Calculated properties

r²SCAN run on CdSiN₂ in Pna2₁, at 600 K finished: κ_ph = 11 W m⁻¹ K⁻¹, lattice thermal conductivity without isotope scattering = 11 W m⁻¹ K⁻¹, κ_L at 100 nm grain size = 5.1 W m⁻¹ K⁻¹, phonon thermal diffusivity D_ph = 3.6 mm²/s, C_V/V = 3.07 MJ/(m³ K), specific-heat-weighted anharmonic phonon linewidth in percent of frequency = 1.8
PBEsol run on Zr₄Pd₄In₂BiSb in I-4, +1.5% biaxial strain in the (001) plane finished: mean atomic volume = 21.6 A^3/atom
r²SCAN run on FePdCu in C2/m finished: bulk modulus B_0 = 172 GPa
LDA run on RbAuF₆ in R-3m finished: bulk modulus B_0 = 38 GPa
r2SCAN with spin–orbit coupling run on Sc₂CrRh₉ in P4/mmm finished: magnetocrystalline anisotropy constant = -0.21 MJ/m³, MAE = -0.22 meV per magnetic atom
HSE06 with spin–orbit coupling run on K(HF)(H₂PO₄) in P2₁/c, mobile holes (h⁺) (remark: The holes are so heavy that they may hop rather than move in bands, which the calculation assumes) finished: highest power factor normalised by the relaxation time at 900 K = 2.4 ×10¹⁰ W/(m K² s)
HSE06 run on LiCaMgSiN₃(110) surface in C2/m, terminated by N over LiCa, from the bulk band edges finished: surface electron affinity (EA) = -0.02 eV
r²SCAN run on CoAsS (cobalt sulfarsenide) in P2₁3 finished: k²_max (thickness-shear mode) = 0.1 %, maximum e_31,f = 0.14 C m⁻², maximum energy harvesting figure of merit = 0.1 GPa